DFT results

[r2SCAN] MgTiZn4 intermetallic (Pmmm, orthorhombic): unit cell volume (Z = 1) = 93.42 Å³, volume per atom = 15.57 Å³
[PBE0-1/3] B4P3Sb (P3m1, trigonal): cell volume = 103.9 Å³, number of atoms in the cell = 8, volume per atom = 12.99 Å³
[HSE06+D3] TiSeS4 (P2/m, monoclinic): unit cell volume (6 atoms) = 122.2 Å³
[Stillinger-Weber (force field)] CdZn5S4Se2 (P3m1): conventional cell volume (Z = 1) = 259.3 Å³, volume per atom = 21.61 Å³
[SCAN] YScPd2 intermetallic (Fm-3m, cubic): cell volume (Z = 4) = 311.1 Å³
[SCAN] SiGe (P3m1, trigonal): cell volume = 256.1 Å³, number of formula units Z = 6
[r2SCAN] V3S4 (C2/m): volume of the unit cell = 232.5 Å³, number of atoms in the cell = 14, volume per atom = 16.61 Å³
[r2SCAN] Hf2Zr2CN3 (P-3m1, trigonal): unit cell volume = 96.58 Å³, number of atoms in the cell = 8